Computed values

As2Cs2Ga2O [C2/m], +2.25% shear, axes [100] and [010] by PBE0 => lowest Γ-point phonon frequency excluding acoustic modes (imaginary reported as negative) 46.85 cm⁻¹
Br4EuPb [R-3m] by hybrid DFT (HSE06) => calculated minimum vertical gap between the valence and conduction bands 1.83 eV
Zn3GaRhO6 [R3m] by DFT (r2SCAN) => bulk modulus 184 GPa
WSTe, In substituting for W (6-fold site) in a sheet, 1 in 12 by HISS (remark: doubtful) => electron affinity χ 4.53 eV
COs2Zr4 [Fd-3m] by DFT (r2SCAN) => imaginary dielectric function ε2 (interband only) at 0.5 eV 69, imaginary dielectric function ε2 (interband only) at 0.75 eV 55, imaginary dielectric function ε2 (interband only) at 1 eV 49, imaginary dielectric function ε2 (interband only) at 1.25 eV 38, imaginary dielectric function ε2 (interband only) at 1.5 eV 37, imaginary dielectric function ε2 (interband only) at 2 eV 26
HfSnV [P4/nmm] by DFT (r2SCAN) => average QTAIM atomic volume of Hf 17.1 Å^3, average QTAIM atomic volume of V 14.1 Å^3, average QTAIM atomic volume of Sn 27.3 Å^3
Cu2O7Se2 [Pba2] by r²SCAN+rVV10 => electron effective mass m* (in-plane) 1.1 m0, electron density-of-states effective mass 2.0 m0, 300 K effective density of conduction-band states NC 7.3e+19 per cm³, energy distance from the lowest conduction band to the next 0.23 eV, mh 9.7 m0, effective hole mass in the layer plane 8.7 m0
B2BiKO6 [R-3] by DFT (r2SCAN) => electron effective mass m* 1.07 m0